Calculated properties

We ran r2SCAN+rVV10 on monoclinic barium calcium tin antimonide Ba2CaSn2Sb4 (space group No. 12) and found that its position of the reflectivity dip is 690 nm and its R at the reflectance dip is 38 %.